Calculated properties

[PBEsol] Zr4TaWTc4C5 [Pma2]: atomic volume = 13.1 Å3/atom